Crystal & Symmetry & Functional & Remark & Result \\
\hline
argyrodite Li6PO5Cl & - & BLYP & - & mean high-frequency relative permittivity 2.633; long-wavelength refractive index n∞ averaged over polarisation directions 1.623; refractive index difference ne − no 0.000 \\
monoclinic GePtS3Se & No. 12 & GGA-PBEsol & doubtful & mean high-frequency relative permittivity 11.28; isotropic average of the lattice thermal conductivity tensor at 300 K 13.05 W/(m·K); isotopically pure lattice thermal conductivity κ_pure at 300 K, averaged over x, y and z 13.37 W/(m·K); long-wavelength refractive index n∞ averaged over polarisation directions 3.358 \\